DFT results

MgCuGa (P-62m) was studied in PET-OMat-S (machine-learned potential), where its cell volume equals 147.6 Å³, its number of atoms in the cell equals 9 and its volume per atom equals 16.40 Å³.
Within PBEsol, SrAu3Si2 (C2/m) is found to have a unit cell volume of 469.3 Å³ and a number of formula units Z of 4.